mBEEF gives ZnAuZr₂ (No. 123) a unit cell volume of 75.07 Å³ and a number of formula units Z of 1.
DFT-PBEsol predicts that ZrSiO (No. 129) has a unit cell volume of 78.09 Å³ and a number of formula units Z of 2.
DFT-PBEsol gives ZnGa2Se4 (P-42m) a unit cell volume of 163.7 Å³ and a number of formula units Z of 1.
DFT-PBE gives Fe2BSb (P21) a volume of the unit cell of 111.6 Å³, a number of formula units Z of 2 and a volume per atom of 13.95 Å³.
DFT-PBE predicts that Cs2NaSbCl6 double perovskite (Fm-3m) has a unit-cell volume of 1311 Å³, a number of formula units Z of 4 and a volume per atom of 32.77 Å³.
vdW-DF3-opt2 predicts that Rb₂SF₄Br₂ (No. 139) has a unit cell volume (18 atoms) of 435.9 Å³ and a volume per atom of 24.22 Å³.
DFT-HSE06 predicts that In₃LiP₂Te₂ (No. 115) has a unit cell volume of 231.6 Å³ and a number of atoms in the cell of 8.
r2SCAN+rVV10 gives ThI₂F₂ (No. 166) a volume of the conventional unit cell (hexagonal axes, Z = 3) of 441.8 Å³.
r2SCAN+U+rVV10 gives MnCs₂I₄ (No. 11) a cell volume of 650.0 Å³ and a number of atoms in the cell of 14.
DFT-r2SCAN predicts that Bi2O2Te (I4/mmm) has a unit cell volume of 203.5 Å³ and a number of formula units Z of 2.
DFT-PBEsol gives AlGaInSb₃ (No. 44) a volume of the unit cell of 369.1 Å³ and a number of formula units Z of 2.
r2SCAN+rVV10 gives GdBi16InAs6Te18 (P1) a unit-cell volume (42 atoms) of 1401 Å³.
LAK gives Pd (Fm-3m) a volume of the conventional unit cell of 65.33 Å³ and a number of atoms in the cell of 4.
PET-MAD-S 1.6+D3(BJ) (machine-learned potential) gives SnZrBa₂O₆ (No. 225) a unit-cell volume of 574.0 Å³ and a number of formula units Z of 4.
DFT-PBEsol gives ZnCsSb (No. 194) a conventional cell volume of 209.6 Å³ and a number of formula units Z of 2.
PET-OMAD-S (machine-learned potential) gives SnPbTl₂Te₄ (No. 12) a unit cell volume of 510.9 Å³ and a number of formula units Z of 2.
PET-OMAD-S+D3(BJ) (machine-learned potential) predicts that CdCuAgGeS₄ (No. 82) has a cell volume (16 atoms) of 321.3 Å³.
optB86b-vdW gives W₂MoZr₃Si₃ (No. 38) a cell volume of 300.5 Å³, a number of formula units Z of 2 and a volume per atom of 16.70 Å³.
MACE-MPA-0 (machine-learned potential) predicts that ZnHgSi₂O₆ (No. 156) has a unit cell volume of 109.6 Å³ and a number of formula units Z of 1.
DFT-PBE gives Ba2SnTiO6 (Pmm2) a cell volume of 139.4 Å³ and a number of formula units Z of 1.
DFT-PBEsol predicts that CsGeBiI₆ (No. 149) has a cell volume V of 442.9 Å³ and a number of atoms in the cell of 9.
PET-OMat-S+D3(BJ) (machine-learned potential) predicts that IrTeBr (No. 12) has a volume of the conventional unit cell (12 atoms) of 289.9 Å³.
PBE+D3(BJ) gives PtVSe₄ (No. 12) a volume of the conventional unit cell of 239.5 Å³, a number of formula units Z of 2 and a volume per atom of 19.96 Å³.
DFT-PBEsol predicts that TiGe2O6 (C222) has a volume of the conventional unit cell (18 atoms) of 318.5 Å³.